DFT (r2SCAN) gives Ca3OsH6 (Cmc21) a conventional cell volume of 563.2 Å³, a number of atoms in the cell of 40 and a volume per atom of 14.08 Å³. DFT-PBEsol gives LaPd2Sn2 (C2/m) a conventional cell volume of 225.0 Å³, a number of atoms in the cell of 10 and a volume per atom of 22.50 Å³. DFT-PBEsol gives wurtzite MgO (P63mc) a conventional cell volume of 47.45 Å³ and a number of formula units Z of 2. DFT (r2SCAN) predicts that Cs2PbHf2O6 (P21) has a conventional cell volume of 415.6 Å³ and a number of atoms in the cell of 22.